Simulation summary

| Formula | Symmetry | Functional | Result |
|---|---|---|---|
| Zn5SeS4 | I-4m2 | r2SCAN | Se-site V<sub>zz</sub> 4.58 ×10²¹ V/m²; Se quadrupolar asymmetry parameter η<sub>Q</sub> 0.00 |
| L10 IrTi | - | r2SCAN | Ti-site V<sub>zz</sub> -0.24 ×10²¹ V/m²; Ti quadrupolar asymmetry parameter η<sub>Q</sub> 0.00; magnitude of C<sub>Q</sub>(Ti) 1.45 MHz; highest NQR transition frequency for Ti 0.312 MHz |
| SrY5Bi6 | C2/m | r2SCAN+rVV10 | Sr-site V<sub>zz</sub> 0.15 ×10²¹ V/m²; Sr quadrupolar asymmetry parameter η<sub>Q</sub> 0.20; magnitude of C<sub>Q</sub>(Sr) 1.07 MHz; highest NQR transition frequency for Sr 0.178 MHz |
| monoclinic As<sub>2</sub>GeSY<sub>4</sub> | P2/m | r2SCAN | Ge-site V<sub>zz</sub> 1.72 ×10²¹ V/m²; Ge quadrupolar asymmetry parameter η<sub>Q</sub> 0.95; magnitude of C<sub>Q</sub>(Ge) 8.16 MHz; highest NQR transition frequency for Ge 1.25 MHz; S-site V<sub>zz</sub> -1.20 ×10²¹ V/m²; S quadrupolar asymmetry parameter η<sub>Q</sub> 0.64 |
| cubic N2O4 | Im-3 | r2SCAN+rVV10 | N-site V<sub>zz</sub> -3.06 ×10²¹ V/m²; N quadrupolar asymmetry parameter η<sub>Q</sub> 0.23; magnitude of C<sub>Q</sub>(N) 1.51 MHz; highest NQR transition frequency for N 1.22 MHz; O-site V<sub>zz</sub> -18.3 ×10²¹ V/m²; O quadrupolar asymmetry parameter η<sub>Q</sub> 0.75 |
| BaSc2Bi2O | P4/mmm | r2SCAN+rVV10 | O-site V<sub>zz</sub> -1.94 ×10²¹ V/m²; O quadrupolar asymmetry parameter η<sub>Q</sub> 0.00; magnitude of C<sub>Q</sub>(O) 1.20 MHz; highest NQR transition frequency for O 0.360 MHz |
| rhombohedral FOPr | - | r2SCAN | O-site V<sub>zz</sub> -0.34 ×10²¹ V/m²; O quadrupolar asymmetry parameter η<sub>Q</sub> 0.00; magnitude of C<sub>Q</sub>(O) 0.213 MHz; highest NQR transition frequency for O 0.064 MHz; F-site V<sub>zz</sub> 0.72 ×10²¹ V/m²; F quadrupolar asymmetry parameter η<sub>Q</sub> 0.00 |
| tetragonal CaF<sub>8</sub>PbZn<sub>2</sub> | I-4 | r2SCAN | Ca-site V<sub>zz</sub> -0.31 ×10²¹ V/m²; Ca quadrupolar asymmetry parameter η<sub>Q</sub> 0.00; magnitude of C<sub>Q</sub>(Ca) 0.307 MHz; highest NQR transition frequency for Ca 0.066 MHz; Pb-site V<sub>zz</sub> -2.24 ×10²¹ V/m²; Pb quadrupolar asymmetry parameter η<sub>Q</sub> 0.00 |
| trigonal O<sub>7</sub>Pb<sub>2</sub>Rb<sub>2</sub>Ti<sub>2</sub> | P-3m1 | r2SCAN | Rb-site V<sub>zz</sub> 1.46 ×10²¹ V/m²; Rb quadrupolar asymmetry parameter η<sub>Q</sub> 0.00; magnitude of C<sub>Q</sub>(Rb) 4.71 MHz; highest NQR transition frequency for Rb 2.35 MHz; Pb-site V<sub>zz</sub> -38.5 ×10²¹ V/m²; Pb quadrupolar asymmetry parameter η<sub>Q</sub> 0.00 |
| orthorhombic K<sub>2</sub>LiNaTe<sub>2</sub> | Ibam | r2SCAN+rVV10 | K-site V<sub>zz</sub> 0.72 ×10²¹ V/m²; K quadrupolar asymmetry parameter η<sub>Q</sub> 0.25; magnitude of C<sub>Q</sub>(K) 1.05 MHz; highest NQR transition frequency for K 0.528 MHz; Na-site V<sub>zz</sub> -0.31 ×10²¹ V/m²; Na quadrupolar asymmetry parameter η<sub>Q</sub> 0.68 |
| tetragonal Cu<sub>2</sub>Sn | P4/nmm | r2SCAN | Sn-site V<sub>zz</sub> -5.15 ×10²¹ V/m²; Sn quadrupolar asymmetry parameter η<sub>Q</sub> 0.00 |
| orthorhombic Ga<sub>2</sub>GeS<sub>6</sub>Sn | Fdd2 | r2SCAN+rVV10 | Sn-site V<sub>zz</sub> 7.31 ×10²¹ V/m²; Sn quadrupolar asymmetry parameter η<sub>Q</sub> 0.76 |
| tetragonal Al<sub>2</sub>Pt<sub>9</sub>Ti | P4/mmm | r2SCAN | Ti-site V<sub>zz</sub> 0.29 ×10²¹ V/m²; Ti quadrupolar asymmetry parameter η<sub>Q</sub> 0.00; magnitude of C<sub>Q</sub>(Ti) 1.75 MHz; highest NQR transition frequency for Ti 0.376 MHz; Al-site V<sub>zz</sub> 0.07 ×10²¹ V/m²; Al quadrupolar asymmetry parameter η<sub>Q</sub> 0.00 |
| tetragonal Al<sub>2</sub>HfTa<sub>2</sub> | P4/mbm | r2SCAN | Hf-site V<sub>zz</sub> -0.99 ×10²¹ V/m²; Hf quadrupolar asymmetry parameter η<sub>Q</sub> 0.00; magnitude of C<sub>Q</sub>(Hf) 80.6 MHz; highest NQR transition frequency for Hf 17.3 MHz; Ta-site V<sub>zz</sub> -14.9 ×10²¹ V/m²; Ta quadrupolar asymmetry parameter η<sub>Q</sub> 0.05 |
| trigonal H<sub>6</sub>K<sub>2</sub>NaRh | P-3m1 | r2SCAN | K-site V<sub>zz</sub> 3.13 ×10²¹ V/m²; K quadrupolar asymmetry parameter η<sub>Q</sub> 0.00; magnitude of C<sub>Q</sub>(K) 4.57 MHz; highest NQR transition frequency for K 2.28 MHz; Na-site V<sub>zz</sub> -3.46 ×10²¹ V/m²; Na quadrupolar asymmetry parameter η<sub>Q</sub> 0.00 |
| cubic Ba<sub>2</sub>ILiO<sub>6</sub> | Fm-3m | r2SCAN | Li-site V<sub>zz</sub> 0.00 ×10²¹ V/m²; Ba-site V<sub>zz</sub> 0.00 ×10²¹ V/m²; I-site V<sub>zz</sub> 0.00 ×10²¹ V/m²; O-site V<sub>zz</sub> 13.9 ×10²¹ V/m²; O quadrupolar asymmetry parameter η<sub>Q</sub> 0.00; magnitude of C<sub>Q</sub>(O) 8.60 MHz |
| tetragonal Pd2DySi2 | No. 139 | r2SCAN | Pd-site V<sub>zz</sub> 1.12 ×10²¹ V/m²; Pd quadrupolar asymmetry parameter η<sub>Q</sub> 0.00; magnitude of C<sub>Q</sub>(Pd) 17.9 MHz; highest NQR transition frequency for Pd 5.38 MHz; Si-site V<sub>zz</sub> 0.62 ×10²¹ V/m²; Si quadrupolar asymmetry parameter η<sub>Q</sub> 0.00 |
| tetragonal Ba<sub>6</sub>Bi<sub>4</sub>O | P4/mnc | r2SCAN+rVV10 | Bi-site V<sub>zz</sub> 59.2 ×10²¹ V/m²; Bi quadrupolar asymmetry parameter η<sub>Q</sub> 0.58; magnitude of C<sub>Q</sub>(Bi) 604 MHz; highest NQR transition frequency for Bi 97.9 MHz; O-site V<sub>zz</sub> -4.49 ×10²¹ V/m²; O quadrupolar asymmetry parameter η<sub>Q</sub> 0.01 |
| rhombohedral B<sub>2</sub>GeO<sub>6</sub>Pb | R-3 | r2SCAN | B-site V<sub>zz</sub> 2.77 ×10²¹ V/m²; B quadrupolar asymmetry parameter η<sub>Q</sub> 0.00; magnitude of C<sub>Q</sub>(B) 2.72 MHz; highest NQR transition frequency for B 1.36 MHz; O-site V<sub>zz</sub> -8.38 ×10²¹ V/m²; O quadrupolar asymmetry parameter η<sub>Q</sub> 0.99 |
| tetragonal BaGeLiNaS<sub>4</sub> | I-4 | r2SCAN | Ge-site V<sub>zz</sub> 0.86 ×10²¹ V/m²; Ge quadrupolar asymmetry parameter η<sub>Q</sub> 0.00; magnitude of C<sub>Q</sub>(Ge) 4.06 MHz; highest NQR transition frequency for Ge 0.677 MHz; S-site V<sub>zz</sub> 14.1 ×10²¹ V/m²; S quadrupolar asymmetry parameter η<sub>Q</sub> 0.09 |
| cubic Ba<sub>3</sub>Si<sub>23</sub> | Pm-3n | r2SCAN | Ba-site V<sub>zz</sub> -0.34 ×10²¹ V/m²; Ba quadrupolar asymmetry parameter η<sub>Q</sub> 0.00; magnitude of C<sub>Q</sub>(Ba) 1.94 MHz; highest NQR transition frequency for Ba 0.968 MHz |
| Sr3In2Sn2 | Immm | r2SCAN | In-site V<sub>zz</sub> -3.91 ×10²¹ V/m²; In quadrupolar asymmetry parameter η<sub>Q</sub> 0.33; magnitude of C<sub>Q</sub>(In) 72.9 MHz; highest NQR transition frequency for In 12.0 MHz; Sn-site V<sub>zz</sub> -9.08 ×10²¹ V/m²; Sn quadrupolar asymmetry parameter η<sub>Q</sub> 0.27 |
| hexagonal Ga<sub>4</sub>ScSr | P6/mmm | r2SCAN | Sr-site V<sub>zz</sub> -0.46 ×10²¹ V/m²; Sr quadrupolar asymmetry parameter η<sub>Q</sub> 0.00; magnitude of C<sub>Q</sub>(Sr) 3.39 MHz; highest NQR transition frequency for Sr 0.565 MHz; Sc-site V<sub>zz</sub> 0.49 ×10²¹ V/m²; Sc quadrupolar asymmetry parameter η<sub>Q</sub> 0.00 |
| triclinic B<sub>2</sub>BaS<sub>6</sub>Te<sub>2</sub> | P-1 | r2SCAN+rVV10 | Ba-site V<sub>zz</sub> 11.4 ×10²¹ V/m²; Ba quadrupolar asymmetry parameter η<sub>Q</sub> 0.20; magnitude of C<sub>Q</sub>(Ba) 65.3 MHz; highest NQR transition frequency for Ba 32.9 MHz; B-site V<sub>zz</sub> 2.19 ×10²¹ V/m²; B quadrupolar asymmetry parameter η<sub>Q</sub> 0.42 |